Simulation summary

r²SCAN+rVV10 predicts that RuAl(110) (Pm$\bar{3}$m)/Nb$_3$S$_4$(10$\bar{1}$0) (P6$_3$/m) has a work of separation of 2.05 J/m², a shortest distance across of 2.47 Å and a contact potential of 1.20 eV.

r²SCAN+rVV10 predicts that BaO(100) (Fm$\bar{3}$m)/BN(100) (F$\bar{4}$3m) has a work of separation of 2.36 J/m², a shortest distance across of 1.39 Å and an interface dipole of -3.31 eV.

r²SCAN+rVV10 predicts that R-3m Ti5Al2C3(0001) on Fd-3m LuIr2(111) has a work of separation of 5.61 J/m², a shortest distance across of 2.65 Å and a contact potential of -0.665 eV.

r²SCAN+rVV10 gives BaZrN$_2$(001) (P4/nmm)/WSe$_2$(0001) (P6$_3$/mmc) a work of separation of 0.495 J/m², a shortest distance across of 3.50 Å and an interface dipole of -1.74 eV.

r²SCAN+rVV10 predicts that IrSi(101) (Pnma)/LaPd$_3$(100) (Pm$\bar{3}$m) has a work of separation of 3.49 J/m², a shortest distance across of 2.36 Å and a contact potential of 0.45 eV.

r²SCAN+rVV10 predicts that In(101) on top of polar orthorhombic hafnia-type ZrO$_2$(100) (remark: this method failed a lab check: a work of adhesion's change between two substrates) has a work of separation of 0.51 J/m², a work of adhesion (at most twice the metal's surface energy) of 0.51 J/m² and a contact angle of 90 degrees.

r²SCAN+rVV10 predicts that P6/mmm YSi2(11-20) on P-3m1 La2O3(01-11) (remark: this method failed a lab check: work of separation) has a work of separation of 1.32 J/m².

r²SCAN+rVV10 predicts that YNiSb(100) (F$\bar{4}$3m)/LaSF(001) (P4/nmm) has a work of separation of 1.22 J/m², a shortest distance across of 2.33 Å and an interface dipole of -0.654 eV.